4H-tin(IV) sulfide in P6$_3$mc, #186, Rh dopant on a Sn site (Rh$_{Sn}$) by the study of a defect (r²SCAN+rVV10, along one configuration coordinate) => full width at half maximum of the defect emission at 300 K 0.30 eV, Huang–Rhys parameter S of the defect center 10.1
triclinic Ge$_4$SeS$_3$ in P-1, #2, Bi dopant on a Se site (Bi$_{Se}$) by the study of a defect (r²SCAN+rVV10, along one configuration coordinate) => full width at half maximum of the defect emission at 300 K 0.26 eV, Huang–Rhys parameter S of the defect center 13.2